{"compound": "CsCl-type cobalt monoaluminide", "method": "DFT-PBE", "unit cell volume (2 atoms) [Å³]": 23.32}